Simulation summary

With DFT-r2SCAN, we obtain for Pt3PdNi3 in No. 148 a ρλ along the worst axis of 12.7 ×10⁻¹⁶ Ω m² and a charge-current spin polarization Pj of 48 %. Calculations on Ga2Ca4Si5 in No. 10 with DFT-r2SCAN yield a ρλ along the worst axis of 33.9 ×10⁻¹⁶ Ω m². With DFT-r2SCAN, we obtain for Fe3Nb7B8 in No. 191 a ρλ along the worst axis of 25.4 ×10⁻¹⁶ Ω m² and a charge-current spin polarization Pj of -9 %. Calculations on TiTaNi3 in C2/m with DFT-r2SCAN yield a ρλ along the worst axis of 27.2 ×10⁻¹⁶ Ω m². Calculations on ZnAu12Pd3 in No. 123 with DFT-r2SCAN yield a ρλ along the worst axis of 11.2 ×10⁻¹⁶ Ω m². With DFT-r2SCAN, we obtain for IrRh2Sc4 in No. 166 a ρλ along the worst axis of 16.3 ×10⁻¹⁶ Ω m². With DFT-r2SCAN, we obtain for Ga7Ag2Ca3 in No. 166 a ρλ along the worst axis of 21.5 ×10⁻¹⁶ Ω m². Calculations on Mg2Si in No. 62 with DFT-r2SCAN yield a ρλ along the worst axis of 80.0 ×10⁻¹⁶ Ω m². Calculations on AuZrMg in No. 189 with DFT-r2SCAN yield a ρλ along the worst axis of 28.6 ×10⁻¹⁶ Ω m². With DFT-r2SCAN, we obtain for In3HfSc12 in No. 123 a ρλ along the worst axis of 54.4 ×10⁻¹⁶ Ω m² and a charge-current spin polarization Pj of 28 %. With DFT-r2SCAN, we obtain for Al8Cr4Tm in No. 139 a ρλ along the worst axis of 62.6 ×10⁻¹⁶ Ω m². Calculations on Cs2SrInSb2 in Ibam with r²SCAN+rVV10 yield a ρλ along the worst axis of 585 ×10⁻¹⁶ Ω m². Calculations on PuCrAgO6 in No. 163 with r²SCAN+U yield a ρλ along the worst axis of 79.7 ×10⁻¹⁶ Ω m² and a charge-current spin polarization Pj of 100 %. With DFT-r2SCAN, we obtain for Mn4WTa5 in No. 123 a ρλ along the worst axis of 23.3 ×10⁻¹⁶ Ω m². Calculations on ZrScCa2Sb4 in No. 10 with r²SCAN+rVV10 yield a ρλ along the worst axis of 67.0 ×10⁻¹⁶ Ω m². Calculations on Ga5PtZr in No. 123 with DFT-r2SCAN yield a ρλ along the worst axis of 21.7 ×10⁻¹⁶ Ω m². Calculations on AuPtPd2Sc4 in No. 166 with DFT-r2SCAN yield a ρλ along the worst axis of 11.7 ×10⁻¹⁶ Ω m². With r²SCAN+rVV10, we obtain for Pb3Rb5Br12 in No. 189 a ρλ along the worst axis of 290 ×10⁻¹⁶ Ω m². Calculations on Au5Ir2La4 in No. 10 with DFT-r2SCAN yield a ρλ along the worst axis of 39.4 ×10⁻¹⁶ Ω m². With DFT-r2SCAN, we obtain for Ti2NiPd in Pm a ρλ along the worst axis of 17.4 ×10⁻¹⁶ Ω m². With DFT-r2SCAN, we obtain for ZnMg2La3 in No. 123 a ρλ along the worst axis of 23.5 ×10⁻¹⁶ Ω m². Calculations on FeCrV6 in No. 12 with DFT-r2SCAN yield a ρλ along the worst axis of 14.3 ×10⁻¹⁶ Ω m². Calculations on Sn2RhSr2 in No. 12 with DFT-r2SCAN yield a ρλ along the worst axis of 69.7 ×10⁻¹⁶ Ω m². Calculations on Au5Pt2Ba4 in No. 10 with DFT-r2SCAN yield a ρλ along the worst axis of 53.8 ×10⁻¹⁶ Ω m². Calculations on NiCr3V4 in No. 47 with DFT-r2SCAN yield a ρλ along the worst axis of 14.9 ×10⁻¹⁶ Ω m² and a charge-current spin polarization Pj of 16 %. With DFT-r2SCAN, we obtain for SnMn7N2 in No. 123 a ρλ along the worst axis of 19.4 ×10⁻¹⁶ Ω m² and a charge-current spin polarization Pj of 3 %. Calculations on Ir2Y2Ge in No. 15 with DFT-r2SCAN yield a ρλ along the worst axis of 27.1 ×10⁻¹⁶ Ω m². Calculations on Pt6MnSc in No. 123 with DFT-r2SCAN yield a ρλ along the worst axis of 10.2 ×10⁻¹⁶ Ω m² and a charge-current spin polarization Pj of 9 %. Calculations on IrRu5V2 in No. 38 with DFT-r2SCAN yield a ρλ along the worst axis of 10.3 ×10⁻¹⁶ Ω m² and a charge-current spin polarization Pj of 20 %. With DFT-r2SCAN, we obtain for Pt3Pd in No. 139 a ρλ along the worst axis of 6.03 ×10⁻¹⁶ Ω m² and a charge-current spin polarization Pj of 0.0 %. With DFT-r2SCAN, we obtain for TiFeB3 in Cmcm a ρλ along the worst axis of 34.1 ×10⁻¹⁶ Ω m². With DFT-r2SCAN, we obtain for Ag2Mg3Ca in No. 194 a ρλ along the worst axis of 15.1 ×10⁻¹⁶ Ω m².